Computed values

rhombohedral RuOs3AlSi3 (R3, No. 146)
functional: r²SCAN
volume of the unit cell (hexagonal axes): 321.1 Å³
number of formula units Z: 3

MoAs (P-6m2)
functional: r²SCAN
cell volume (2 atoms): 32.28 Å³
volume per atom: 16.14 Å³